Calculations on MnVO2F4 [P31] with PBE+U yield a unit-cell volume (24 atoms) of 315.1 Å³.